HfW2O8 (hafnium tungstate) [P-3m1], holes in the valence band by r2SCAN+SOC -> Seebeck coefficient at 600 K (doping 1e+18 per cm³) 846 μV/K, Seebeck coefficient at 600 K (doping 1e+19 per cm³) 648 μV/K, Seebeck coefficient at 600 K (doping 1e+20 per cm³) 450 μV/K, Seebeck coefficient at 600 K (doping 1e+21 per cm³) 253 μV/K
Sr6P3N [R-3], holes in the valence band by r2SCAN+SOC (remark: The undoped crystal's own electrons and holes change the coefficient by 10 μV/K or more up to 10¹⁸ per cm³ at 900 K, and the second set's often at heavier doping and lower temperature too. Those values hang on the gap, and on giving electrons and holes the same relaxation time. r2SCAN usually makes a gap too narrow; The holes are so heavy that they may hop rather than move in bands, which the calculation assumes) -> Seebeck coefficient at 600 K (doping 1e+18 per cm³) 728 μV/K, Seebeck coefficient at 600 K (doping 1e+19 per cm³) 530 μV/K, Seebeck coefficient at 600 K (doping 1e+20 per cm³) 331 μV/K, Seebeck coefficient at 600 K (doping 1e+21 per cm³) 129 μV/K
Sr2ZnBiP [P21/m], holes by r2SCAN+SOC (remark: The undoped crystal's own electrons and holes change the coefficient by 10 μV/K or more up to 10¹⁸ per cm³ at 600 K and up to 10¹⁹ at 900 K, and the second set's often at heavier doping and lower temperature too. Those values hang on the gap, and on giving electrons and holes the same relaxation time. r2SCAN usually makes a gap too narrow) -> Seebeck coefficient at 600 K (doping 1e+18 per cm³) 347 μV/K, Seebeck coefficient at 600 K (doping 1e+19 per cm³) 230 μV/K, Seebeck coefficient at 600 K (doping 1e+20 per cm³) 92 μV/K
CuPt-type InGaP2, conduction electrons by r2SCAN+SOC -> Seebeck coefficient at 600 K (doping 1e+18 per cm³) -324 μV/K, Seebeck coefficient at 600 K (doping 1e+19 per cm³) -154 μV/K, Seebeck coefficient at 600 K (doping 1e+20 per cm³) -93 μV/K
BaGeTeO6 [P-6c2], conduction electrons by r2SCAN+SOC -> Seebeck coefficient at 600 K (doping 1e+18 per cm³) -500 μV/K, Seebeck coefficient at 600 K (doping 1e+19 per cm³) -305 μV/K, Seebeck coefficient at 600 K (doping 1e+20 per cm³) -133 μV/K
NdAlO3 [R-3c], holes by hybrid DFT (HSE06) -> Seebeck coefficient at 600 K (doping 1e+18 per cm³) 802 μV/K, Seebeck coefficient at 600 K (doping 1e+19 per cm³) 604 μV/K, Seebeck coefficient at 600 K (doping 1e+20 per cm³) 407 μV/K, Seebeck coefficient at 600 K (doping 1e+21 per cm³) 217 μV/K
Ba8SrB6N12 [Pm-3m], holes in the valence band by r2SCAN+SOC -> Seebeck coefficient at 600 K (doping 1e+18 per cm³) 744 μV/K, Seebeck coefficient at 600 K (doping 1e+19 per cm³) 545 μV/K, Seebeck coefficient at 600 K (doping 1e+20 per cm³) 350 μV/K, Seebeck coefficient at 600 K (doping 1e+21 per cm³) 171 μV/K
YbZnPb [P63mc], holes in the valence band by r2SCAN+SOC (remark: The undoped crystal's own electrons and holes change the coefficient by 10 μV/K or more up to 10²¹ per cm³ at 300 K, up to 10²¹ at 600 K and up to 10²¹ at 900 K, and the second set's often at heavier doping and lower temperature too. Those values, of which some even have their sign reversed, hang on the overlap, and on giving electrons and holes the same relaxation time. r2SCAN can close a real gap) -> Seebeck coefficient at 600 K (doping 1e+18 per cm³) -69 μV/K, Seebeck coefficient at 600 K (doping 1e+19 per cm³) -69 μV/K, Seebeck coefficient at 600 K (doping 1e+20 per cm³) -70 μV/K, Seebeck coefficient at 600 K (doping 1e+21 per cm³) -76 μV/K